Simulation summary

Ti₃TaCo₄ (R3̄m, #166)
functional: DFT-r2SCAN
remark: doubtful: the cells may be in different spin or electronic states, so their differences needn't come from the stated change
unit cell volume (hexagonal axes, Z = 3): 316.1 Å³
volume per atom: 13.17 Å³

Hg₆S₅Se (C2/m, #12)
functional: DFT-PBEsol
unit-cell volume (Z = 2): 496.7 Å³

CdZn2S3 (Cm)
functional: DFT-PBEsol
unit cell volume: 252.0 Å³
number of formula units Z: 2

NbFe₄Al₇ (P4/mmm, #123)
functional: DFT-r2SCAN
unit cell volume: 163.9 Å³
number of formula units Z: 1

AlBNP (P6̄m2, #187)
functional: PBE+D3(BJ)
unit cell volume: 56.11 Å³
number of formula units Z: 1

La₅PSe₄ (I4/mmm, #139)
functional: DFT-r2SCAN
conventional cell volume: 566.6 Å³
number of formula units Z: 2
volume per atom: 28.33 Å³

ScGe2 (Cmcm)
functional: PET-OMat-S (machine-learned potential)
unit cell volume (12 atoms): 223.6 Å³
volume per atom: 18.63 Å³

Eu3S4 (I-43d)
functional: HSEsol
volume of the conventional unit cell: 605.4 Å³
number of formula units Z: 4